Calculated properties

crystal  symmetry  method  magnetic moment [μB/formula unit]
LiPbInO4  Imma, no. 74  r²SCAN+rVV10  0.00